Calculated properties

Pt9MgSc2 (P4/mmm, #123); r2SCAN; volume: 15.5 Å³ per atom
pyrochlore Zr2La2O7; r2SCAN; rms displacement along one axis at 298 K (La): 0.081 Å; rms displacement along one axis at 298 K (Zr): 0.061 Å; rms displacement along one axis at 298 K (O): 0.082 Å
VOF2 (P1); r²SCAN+U; electron mass (at 14° from [1−10]): 7.5 m_e; electron mass (at 13° from the normal to the ab plane): 12 m_e
Eu2NiMnO6 (P21/c); r²SCAN+U; formation energy: -2.51 eV per atom
NbTaLi2O4 (P-6m2, #187); r2SCAN; electron density of states mass: 6.3 m_e; effective density of conduction states at 300 K: 4e+20 per cm³; distance to the next conduction band: 0.00 eV; hole mass: 0.86 m_e; hole density of states mass: 0.93 m_e; effective density of valence states at 300 K: 2.3e+19 per cm³
2H-WSe2 (P63/mmc), Ta on W's site next to a vacancy of W; HSE06 (remark: shallow levels aren't counted); highest stable charge: 0 e
C10H16N2O8 (P-1, #2); r²SCAN+rVV10; energy above hull: 161 meV/atom; cohesive energy: 4.66 eV/atom; density: 1.63 g/cm³
Ru2FeNb (Fm-3m, #225); r2SCAN; reflectance (450 nm): 62 %; reflectance (550 nm): 54 %; reflectance (633 nm): 53 %; reflectance (650 nm): 54 %
Al2Ga2NAs3 (P-4m2, #115), +0.75% equibiaxial strain in (001); PET-MAD-S 1.6 (machine-learned potential); volume: 19.7 Å³ per atom
Ga3CuIr4La2 (P-4m2, #115), neutral V(Ir) (site 1 of 3), supercell of 30 atoms; r²SCAN+SOC; density of states within about 0.4 eV of the Fermi level: 0.474 states/eV per atom
ZnCoLa2Sb (P4/mmm, #123); r²SCAN+rVV10; states at the Fermi level per eV per atom of its element (La 5d): 0.44; states at the Fermi level per eV per atom of its element (La 4f): 0.057; states at the Fermi level per eV per atom of its element (Co 3d): 0.17; states at the Fermi level per eV per atom of its element (Zn 3d): 0.009; states at the Fermi level per eV per atom of its element (Sb 5s): 0.006; states at the Fermi level per eV per atom of its element (Sb 5p): 0.11
CuY3SiSe7 (P6_3, #173); HSE06; electronic permittivity: 7.56; refractive index: 2.75; birefringence: 0.047; reflectance below the gap: 0.218; electronic polarisability: 45.5 Å³ per formula unit